formula; space group; theory; remark; result
trigonal GaAlP₂; P3m1; PBEsol; -; "cell volume 80.99 Å³; number of atoms in the cell 4"
NiAs-type niobium monosulfide; P6₃/mmc; PBEsol; doubtful: the cell may not be fully relaxed; "volume of the unit cell 61.67 Å³; number of atoms in the cell 4"
tetragonal ScZnGe₂; I4/mmm; r2SCAN; -; unit cell volume (Z = 4) 275.8 Å³
tetragonal TiNbAu; P4/nmm; r2SCAN; -; unit cell volume (6 atoms) 103.4 Å³
BaCu2InS4; I222; HISS; -; cell volume (Z = 2) 354.7 Å³
rhombohedral Ti₄CrN₅; R3̄m; MACE-MPA-0 (machine-learned potential); -; volume of the conventional unit cell (hexagonal axes, 30 atoms) 280.2 Å³
monoclinic NbZr₃Si₂Ge₂; Pm; PBE; -; "cell volume 141.9 Å³; number of formula units Z 1; volume per atom 17.74 Å³"
tetragonal ZrNi₂Cu; P4/mmm; MACE-MPA-0 (machine-learned potential); -; "cell volume V 56.26 Å³; number of formula units Z 1"
hexagonal TaNbP₂; P6̄m2; PBEsol; -; "unit cell volume 62.21 Å³; number of atoms in the cell 4"
monoclinic MgSc₂SiO₆; P2₁/c; r2SCAN; -; "unit cell volume 188.4 Å³; number of formula units Z 2"
hexagonal La₂GeMoN₄; P6̄m2; LAK; -; "unit-cell volume 121.3 Å³; number of atoms in the cell 8; volume per atom 15.17 Å³"
orthorhombic BaCaSn; Pnma; r2SCAN+rVV10; -; "cell volume V 450.1 Å³; number of atoms in the cell 12"
Mn2NiGaN; P4/mmm; MACE-MPA-0 (machine-learned potential); -; "unit-cell volume (Z = 1) 56.33 Å³; volume per atom 11.27 Å³"
tetragonal actinium oxychloride (AcOCl); P4/nmm; PBEsol; -; "unit-cell volume 124.7 Å³; number of atoms in the cell 6"
hexagonal Co₅Pd₃; P6̄m2; PBE; -; "unit cell volume 101.9 Å³; number of formula units Z 1"
BaSrZr2O6; P4/mmm; PBE; -; "unit cell volume 148.1 Å³; number of formula units Z 1; volume per atom 14.81 Å³"
orthorhombic ZnGaSnSb₃; Imm2; AM05; -; "unit cell volume 375.1 Å³; number of atoms in the cell 12"
orthorhombic SrAuZn₂In; Imm2; r2SCAN; -; "unit cell volume 223.8 Å³; number of atoms in the cell 10; volume per atom 22.38 Å³"
Pd8Al; I4/mmm; PBEsol; -; "cell volume V 258.8 Å³; number of atoms in the cell 18"
tetragonal Pd₅Au; P4/mmm; r2SCAN; -; cell volume (Z = 1) 92.03 Å³
tetragonal LuAsTe; P4/nmm; PBE; -; "cell volume V 145.1 Å³; number of atoms in the cell 6"
hexagonal Al₄N₃P; P6̄m2; PBEsol+D3(BJ); doubtful: it relaxed to a cell whose proportions differ from the given one's by over 8%; "unit cell volume 132.1 Å³; number of formula units Z 1"
NaV2Cl6; R3; r2SCAN+U; -; "unit cell volume (hexagonal axes) 607.5 Å³; number of formula units Z 3"
monoclinic Ge₂Sn₇C₃; Cm; r2SCAN; -; volume of the unit cell (Z = 2) 535.0 Å³